Li4Fe3Ti3Nb2O16 (space group #1)
functional: r²SCAN
unit cell volume (Z = 1): 296.8 Å³

Au2TeBr6 (space group R-3)
functional: r2SCAN+rVV10
unit cell volume (hexagonal axes, 27 atoms): 780.8 Å³
volume per atom: 28.92 Å³